Computed values

Ru2TaSc (P4/mmm) by DFT (r2SCAN) → unit cell volume 63.44 Å³, number of formula units Z 1
MoCsCl6 (R-3m) by DFT (PBEsol) → cell volume (hexagonal axes, 24 atoms) 691.0 Å³
MoZrGe2Sb2 (P4mm) by DFT (r2SCAN) → unit cell volume (6 atoms) 117.1 Å³
AlAcK2Se4 (P2/m) by DFT (r2SCAN) → cell volume V 237.9 Å³, number of formula units Z 1